Simulation summary

ZrPbO4 (space group I41/a, #88) by MS-PBEl → unit cell volume 300.0 Å³, number of atoms in the cell 24, volume per atom 12.50 Å³
cubic spinel CdCr2O4 by BLYP → unit cell volume (Z = 8) 673.7 Å³
BaAlP2O8 (space group P-3m1, #164) by DFT-HSE06 → unit-cell volume (12 atoms) 163.4 Å³
C2H9AsN4O4S (space group P-1, #2) by r2SCAN+rVV10 → cell volume V 428.8 Å³, number of atoms in the cell 42, volume per atom 10.21 Å³
GeIrO4 (space group Cmmm, #65) by DFT-r2SCAN → unit cell volume 121.1 Å³, number of atoms in the cell 12
Cu3BiTe4 (space group P-43m, #215) by MACE-MPA-0 (machine-learned potential) → unit cell volume (8 atoms) 236.1 Å³
HgFe12O13Cl12 (space group P-1, #2) by r2SCAN+U+rVV10 → conventional cell volume 1423 Å³, number of atoms in the cell 76
HfGeTi2O8 (space group P422, #89) by DFT-PBE → conventional cell volume (12 atoms) 121.6 Å³
W2Mo2NbCrC6 (space group Cm) by DFT-r2SCAN → cell volume V (Z = 2) 246.3 Å³, volume per atom 10.26 Å³
BaPd2SnSb (space group P21/m) by DFT-r2SCAN → unit cell volume (10 atoms) 243.8 Å³, volume per atom 24.38 Å³
Cs2MnAuAs (space group P4/nmm, #129) by r2SCAN+rVV10 → cell volume V 371.6 Å³, number of atoms in the cell 10, volume per atom 37.16 Å³
CuAgZnGeS4 (space group I-4, #82) by HISS → volume of the unit cell (Z = 2) 320.2 Å³